Simulation summary

When trigonal ordered Mg0.5Zn0.5Se0.5S0.5 (P3m1, #156) is calculated with r²SCAN, the refractive indices for light polarised (across c) is 2.206 and the refractive indices for light polarised (along c) is 2.212.
When BaDyFe4O7 (P21) is calculated with r²SCAN+U, the effective density of valence states at 300 K is 1.4e+21 per cm³, the distance to the next valence band of its spin is 0.00 eV and the distance to the valence top of the other spin is 0.08 eV.
We ran Boltzmann equation in r²SCAN on monoclinic CoSrBaN2 (C2/m, #12) (remark: without scattering by spins) and found that its ratio of the best direction's lattice thermal conductivity to the worst's at 300 K by the Boltzmann equation in r2SCAN is 1.73, its lattice thermal conductivity in its worst direction at 300 K by the Boltzmann equation in r2SCAN is 2.73 W/(m K) and its mean lattice thermal conductivity in r2SCAN at 300 K is 3.82 W/(m K).
When tetragonal ordered BaHf0.5Zr0.5N2 (P4mm, #99) is calculated with r²SCAN shifted to the HSE06 gap, the refractive index at 589 nm (across c) is 2.76 and the refractive index at 589 nm (along c) is 2.78.
We ran r²SCAN on the (010) face of orthorhombic Ga4NiTm (Cmcm, #63) (terminated by 2 Ga over Ga) and found that its work function is 4.16 eV.
We ran HSE06 on a magnesium substitutional on indium (Mg_In) in trigonal In2Sc4O9 (P-3c1, #165) (remark: further charges may be stable) and found that its transition level above valence band (0/-1) is 0.62 eV and its transition level below conduction band (0/-1) is 4.80 eV.
When monoclinic TaMgLaCaO6 (Pc, #7) is calculated with r²SCAN, the hole mass (at 27° from [101]) is 5.2 m_e, the hole mass (at 9° from [10−1]) is 8.4 m_e and the hole mass (along b) is 10 m_e.
When electrons in ZrPtSi (Pnma) is calculated with HSE06 + spin-orbit coupling, the Seebeck coefficient at 300 K (doping 1e+18 per cm³) is -20 μV/K, the Seebeck coefficient at 300 K (doping 1e+19 per cm³) is -22 μV/K, the Seebeck coefficient at 300 K (doping 1e+20 per cm³) is -32 μV/K and the Seebeck coefficient at 300 K (doping 1e+21 per cm³) is -21 μV/K.
We ran MACE-MPA-0 (machine-learned potential) on 3R beta-CuCNS (+0.8% axial strain in the [11-20] direction) and found that its energy relative to the unstrained cell is 0.085 meV/atom and its uniaxial stress, positive in tension is 0.190 GPa.
When orthorhombic WTa3 (Cmcm, #63) (in the unit cell of V3W) is calculated with r²SCAN, the mean distance to the nearest neighbour is 2.614 Å and the mean distance from the Ta site to its 8 nearest neighbours is 2.624 Å.
We ran r²SCAN on orthorhombic SnAuLa2 (Amm2, #38) and found that its states at Fermi level with spin-orbit coupling is 0.77 per eV per atom.
When tetragonal CdAgRbTe2 (I-4m2, #119) is calculated with r²SCAN, the lowest optical phonon at the zone centre (negative if imaginary) is 29.44 cm⁻¹.
We ran AM05 on monoclinic SnPb3S4 (C2/c, #15) (remark: doubtful: it includes the strain energy of another functional's geometry) and found that its energy relative to the C2/m order with 42% unlike pairs is 0.045 meV/atom.
When orthorhombic IrBaP (Cmce, #64) is calculated with r²SCAN, the reflectance (450 nm) is 39 %, the reflectance (550 nm) is 41 %, the reflectance (633 nm) is 40 % and the reflectance (650 nm) is 40 %.
When a titanium substitutional on niobium (Ti_Nb) in tetragonal NbO5As (P4/n, #85) is calculated with r²SCAN with HSE06 band edges (remark: further charges may be stable), the unpaired electrons (charge +2) is 1, the unpaired electrons (charge 0) is 1 and the unpaired electrons (charge -1) is 0.00.
When hexagonal Al6Pd4Sr (P-6m2, #187) is calculated with r²SCAN, the interband ε2 (0.5 eV) is 97, the interband ε2 (0.75 eV) is 79, the interband ε2 (1 eV) is 51, the interband ε2 (1.25 eV) is 31, the interband ε2 (1.5 eV) is 20 and the interband ε2 (2 eV) is 12.
We ran r²SCAN on orthorhombic Zn3AgCa4 (Pmm2, #25) and found that its plasma frequency is 4.48 eV, its rms Fermi velocity is 5.56 ×10⁵ m/s, its resistivity times mean free path is 14.5 ×10⁻¹⁶ Ω m², its lowest plasma frequency is 3.49 eV, its highest plasma frequency is 5.40 eV and its resistivity times mean free path along best axis is 10.3 ×10⁻¹⁶ Ω m².
We ran r²SCAN+rVV10 on monoclinic NbFeSe3 (P2_1/m, #11) and found that its resistivity times mean free path along worst axis is 702 ×10⁻¹⁶ Ω m².
We ran r²SCAN+rVV10 on amorphous Si23.6Mg10.5B3.4O62.6 (remark: a learned potential made the glass) and found that its mean bond length is 1.741 Å and its formation energy is -2.929 eV/atom.
We ran r²SCAN+U on triclinic MnCu2O5 (P-1, #2) and found that its electron density of states mass is 6.5 m_e, its effective density of conduction states at 300 K is 4.2e+20 per cm³, its distance to the next conduction band of its spin is 0.03 eV, its hole mass is 5.7 m_e, its hole density of states mass is 4.5 m_e and its effective density of valence states at 300 K is 2.4e+20 per cm³.
We ran r²SCAN on tetragonal Cu3Ag5 (P4/mmm, #123) (uniaxial ε_[110] = +1.5%, ε⊥ = 0) and found that its lowest optical phonon at the zone centre (negative if imaginary) is 47.01 cm⁻¹.
We ran r²SCAN+rVV10 on trigonal CrSeBr (P3m1, #156) and found that its energy above hull is 0.0 meV/atom, its cohesive energy is 3.59 eV/atom and its density is 5.05 g/cm³.
We ran r²SCAN on tetragonal Np3Si2 (P4/mbm, #127) and found that its net spin moment (with spin-orbit coupling) is 13.14 μB per formula unit.
We ran r²SCAN + spin-orbit coupling on monoclinic GaYBa2O5 (P2_1/c, #14) and found that its r2SCAN gap with the coupling is 4.26 eV.